amorphous Sn55Ga21In19Zn5 oxide
functional: r2SCAN+rVV10
remark: a learned potential made the glass
ρ: 6.281 g/cc
E-modulus: 116.254 GPa
mean cation coordination number: 5.419
average nearest-neighbor bond length: 2.047 Å
formation energy per atom: -1.784 eV per atom

a-As26S74
functional: r2SCAN+rVV10
remark: a learned potential made the glass
ρ: 2.709 g/cc
E-modulus: 13.121 GPa
mean coordination number ⟨r⟩: 2.260
average nearest-neighbor bond length: 2.216 Å
formation energy per atom: -0.002 eV per atom

amorphous Co45Fe29Ta5B21 alloy
functional: DFT (r2SCAN)
remark: a learned potential made the glass
ρ: 8.68 g/cc

TiNb7 (space group Im-3m)
functional: DFT (r2SCAN)
mass density: 8.10 g/cc
E_hull (compound itself excluded from the hull): 17 meV per atom
cohesive energy Ec: 6.20 eV per atom
density of states at the Fermi energy: 1.41 per eV per atom